Calculated properties

Li3Ni2CuSi2 (P-4m2) / r²SCAN / conventional cell volume: 89.04 Å³ / number of formula units Z: 1
GaPb3Pd2 (Fmm2) / GGA-PBEsol / conventional cell volume: 510.7 Å³ / number of formula units Z: 4 / volume per atom: 21.28 Å³
AuCs2I6Tl (P4/mmm) / PET-OMAD-S (machine-learned potential) / conventional cell volume: 415.6 Å³ / number of formula units Z: 1
Ga2Mg (I4/mmm) / GGA-PBEsol / conventional cell volume (Z = 2): 109.3 Å³
AgCrF4O (P-1) / r2SCAN+U / conventional cell volume (Z = 1): 89.60 Å³
Au3PSe4 (Pmn21) / PBE0 / conventional cell volume: 410.8 Å³ / number of atoms in the cell: 16 / volume per atom: 25.68 Å³
HgPt4Tm (F-43m) / r²SCAN / conventional cell volume (Z = 4): 429.1 Å³
NaBiS2 (Cmmm) / GGA-PBEsol / conventional cell volume (Z = 8): 746.7 Å³
S2Ti (Pa-3) / PET-OMAD-S (machine-learned potential) / conventional cell volume: 208.2 Å³ / number of atoms in the cell: 12 / volume per atom: 17.35 Å³
Au2MgY (P4/mmm) / GGA-PBEsol / conventional cell volume (4 atoms): 79.80 Å³
InO2Sb (R-3m) / r²SCAN / conventional cell volume (hexagonal axes, 12 atoms): 191.5 Å³ / volume per atom: 15.95 Å³
Ga4GeO15Si3Zn (P2_1/m) / HSE / conventional cell volume: 571.7 Å³ / number of formula units Z: 2 / volume per atom: 11.91 Å³
TaV4W (F-43m) / r2SCAN+SOC / conventional cell volume: 346.9 Å³ / number of atoms in the cell: 24
Hf2AlN (R-3m) / GGA-PBEsol / conventional cell volume (hexagonal axes): 185.8 Å³ / number of atoms in the cell: 12
AgB2CuO4 (C2) / vdW-DF3-opt2 / conventional cell volume: 184.6 Å³ / number of atoms in the cell: 16 / volume per atom: 11.54 Å³
libethenite Cu2HO5P / r²SCAN / conventional cell volume: 400.0 Å³ / number of formula units Z: 4
Ga2LaPdSi (Imm2) / r²SCAN / conventional cell volume: 189.8 Å³ / number of atoms in the cell: 10 / volume per atom: 18.98 Å³
Ba2GaGeN (P2_1/m) / r2SCAN+rVV10 / conventional cell volume (Z = 2): 265.8 Å³ / volume per atom: 26.58 Å³
NiV2 (Fmmm) / PET-OMat-S (machine-learned potential) / conventional cell volume: 148.5 Å³ / number of formula units Z: 4 / volume per atom: 12.37 Å³
Pt4CoAl5 (P4/mmm) / SevenNet-0 (machine-learned potential) / conventional cell volume (Z = 1): 140.5 Å³ / volume per atom: 14.05 Å³
Mg5InSi (P4/mmm) / SevenNet-0 (machine-learned potential) / conventional cell volume (7 atoms): 156.9 Å³ / volume per atom: 22.42 Å³
HfWO4 (P4/mmm) / r²SCAN / conventional cell volume: 61.61 Å³ / number of atoms in the cell: 6 / volume per atom: 10.27 Å³
NiAs-type PtSn (P63/mmc) / r²SCAN / conventional cell volume: 81.18 Å³ / number of atoms in the cell: 4 / volume per atom: 20.29 Å³
PbSn2Te4Zn (Pmm2) / r²SCAN / conventional cell volume (8 atoms): 255.9 Å³